Crystal & Space group & Functional & Result \\
\hline
Sr$_2$CuO$_2$I & R$\bar{3}$m & r2SCAN meta-GGA & volume of the unit cell (hexagonal axes) 430.9 Å³; number of formula units Z 3 \\
rubidium americium chloride (Rb$_2$AmCl$_6$) & I4/m & r²SCAN+rVV10 & volume of the unit cell 538.2 Å³; number of atoms in the cell 18 \\
scandium indium aluminum oxide (ScInAl$_2$O$_6$) & P$\bar{3}$m1 & r2SCAN meta-GGA & volume of the unit cell 106.1 Å³; number of atoms in the cell 10 \\
CuAgSb$_2$S$_4$ & Pmn2$_1$ & PET-MAD-S 1.6 (machine-learned potential) & volume of the unit cell 358.8 Å³; number of atoms in the cell 16 \\
ordered Sn$_{0.25}$Si$_{0.75}$O$_2$ & C2 & SevenNet-0 (machine-learned potential) & volume of the unit cell (24 atoms) 397.0 Å³ \\
barium strontium oxide (Ba$_3$SrO$_3$) & R3m & r2SCAN meta-GGA & volume of the unit cell (hexagonal axes) 518.1 Å³; number of formula units Z 3; volume per atom 24.67 Å³ \\
RaSrSeTe & R3m & SCAN & volume of the unit cell (hexagonal axes, 12 atoms) 463.6 Å³ \\
NbN & Fm-3m & r2SCAN meta-GGA & volume of the unit cell (8 atoms) 88.06 Å³ \\